formula, space group, functional, cell volume [Å³], number of atoms in the cell
NaLaGe, Pnma, r2SCAN meta-GGA, 326.3, 12